First-principles data

cubic ZrPt₂Zn (Fm-3m, cubic) / r²SCAN / mean Bader effective charge QB of Zr 1.89 e / mean Bader effective charge QB of Pt -1.19 e / mean Bader effective charge QB of Zn 0.48 e
tetragonal RbLiMnTe₂ (I-4m2, tetragonal) / r²SCAN+rVV10 / mean Bader effective charge QB of Rb 0.81 e / mean Bader effective charge QB of Li 0.87 e / mean Bader effective charge QB of Mn 0.88 e / mean Bader effective charge QB of Te -1.28 e
rhombohedral La₈AsTe₄S₃ (R-3m, rhombohedral) / r²SCAN+rVV10 / mean Bader effective charge QB of La 1.52 e / mean Bader effective charge QB of As -1.88 e / mean Bader effective charge QB of Te -1.36 e / mean Bader effective charge QB of S -1.63 e
orthorhombic KTlSe₃ (Cmc2₁, orthorhombic) / r²SCAN+rVV10 / mean Bader effective charge QB of K 0.80 e / mean Bader effective charge QB of Tl 0.55 e / mean Bader effective charge QB of Se -0.45 e
tetragonal SrCa₂ZnN (P4/mmm, tetragonal) / r²SCAN+rVV10 / mean Bader effective charge QB of Sr 1.29 e / mean Bader effective charge QB of Ca 1.33 e / mean Bader effective charge QB of Zn -1.87 e / mean Bader effective charge QB of N -2.08 e
YNi4In8 (I4/mmm) / r²SCAN / mean Bader effective charge QB of Y 1.57 e / mean Bader effective charge QB of Ni -0.40 e / mean Bader effective charge QB of In 0.01 e
rhombohedral BaY₂Pt₉ (R-3m, rhombohedral) / r²SCAN / mean Bader effective charge QB of Ba 1.29 e / mean Bader effective charge QB of Y 1.85 e / mean Bader effective charge QB of Pt -0.55 e
hexagonal KZnBe₃F₉ (P-6c2, hexagonal) / r²SCAN / mean Bader effective charge QB of K 0.93 e / mean Bader effective charge QB of Zn 1.56 e / mean Bader effective charge QB of Be 1.79 e / mean Bader effective charge QB of F -0.87 e
RbPTeO5 (P-1) / r²SCAN / mean Bader effective charge QB of Rb 0.90 e / mean Bader effective charge QB of P 3.85 e / mean Bader effective charge QB of Te 2.48 e / mean Bader effective charge QB of O -1.45 e
tetragonal Ba₂MnPd₄As₃ (P-4m2, tetragonal) / r²SCAN / mean Bader effective charge QB of Ba 1.27 e / mean Bader effective charge QB of Mn 0.76 e / mean Bader effective charge QB of Pd -0.48 e / mean Bader effective charge QB of As -0.46 e
monoclinic P₂O₃ (P2₁, monoclinic) / r²SCAN+rVV10 / mean Bader effective charge QB of P 2.35 e / mean Bader effective charge QB of O -1.56 e
trigonal Rb₃SrZn₂F₉ (P-3m1, trigonal) / r²SCAN / mean Bader effective charge QB of Rb 0.90 e / mean Bader effective charge QB of Sr 1.69 e / mean Bader effective charge QB of Zn 1.51 e / mean Bader effective charge QB of F -0.82 e
BaErMn2O5 (P4/nmm) / r²SCAN+U / mean Bader effective charge QB of Ba 1.55 e / mean Bader effective charge QB of Er 2.21 e / mean Bader effective charge QB of Mn 1.59 e / mean Bader effective charge QB of O -1.39 e
tetragonal LiBiPt₂O₄ (P4/nmm, tetragonal) / r²SCAN / mean Bader effective charge QB of Li 0.89 e / mean Bader effective charge QB of Bi 1.70 e / mean Bader effective charge QB of Pt 0.82 e / mean Bader effective charge QB of O -1.06 e
orthorhombic Rb₂AcF₆ (Immm, orthorhombic) / r²SCAN / mean Bader effective charge QB of Rb 0.92 e / mean Bader effective charge QB of Ac 2.52 e / mean Bader effective charge QB of F -0.73 e
hexagonal Ba₂PdCuP₂ (P-6m2, hexagonal) / r²SCAN / mean Bader effective charge QB of Ba 1.31 e / mean Bader effective charge QB of Pd -0.46 e / mean Bader effective charge QB of Cu 0.01 e / mean Bader effective charge QB of P -1.08 e
monoclinic Au₂ZnSn (P2₁/m, monoclinic) / r²SCAN / mean Bader effective charge QB of Au -0.64 e / mean Bader effective charge QB of Zn 0.53 e / mean Bader effective charge QB of Sn 0.74 e
tetragonal Sr₂Au₃Zn₄Ga (P-4m2, tetragonal) / r²SCAN / mean Bader effective charge QB of Sr 1.44 e / mean Bader effective charge QB of Au -1.10 e / mean Bader effective charge QB of Zn 0.15 e / mean Bader effective charge QB of Ga -0.20 e
HfTiO4 (P21212) / r²SCAN / mean Bader effective charge QB of Hf 2.73 e / mean Bader effective charge QB of Ti 2.38 e / mean Bader effective charge QB of O -1.28 e
monoclinic LuNbO₄ (P2/c, monoclinic) / r²SCAN / mean Bader effective charge QB of Lu 2.28 e / mean Bader effective charge QB of Nb 2.83 e / mean Bader effective charge QB of O -1.28 e
Na2Ni(SeO3)2 (P-3) / r²SCAN+U / mean Bader effective charge QB of Na 0.90 e / mean Bader effective charge QB of Ni 1.37 e / mean Bader effective charge QB of Se 1.96 e / mean Bader effective charge QB of O -1.18 e
monoclinic K₃LaBi₂Te₆ (C2/m, monoclinic) / r²SCAN+rVV10 / mean Bader effective charge QB of K 0.79 e / mean Bader effective charge QB of La 1.76 e / mean Bader effective charge QB of Bi 0.91 e / mean Bader effective charge QB of Te -0.99 e
triclinic Ga₃AlO₆ (P-1, triclinic) / r²SCAN / mean Bader effective charge QB of Ga 1.97 e / mean Bader effective charge QB of Al 2.59 e / mean Bader effective charge QB of O -1.42 e
Sr4InSi (C2/c) / r²SCAN / mean Bader effective charge QB of Sr 1.21 e / mean Bader effective charge QB of In -2.74 e / mean Bader effective charge QB of Si -2.08 e